First-principles data

compound  symmetry  functional  unit cell volume (hexagonal axes, 78 atoms) [Å³]
nickel iron oxide (Ni12FeO13)  R-3  r²SCAN+U  719.9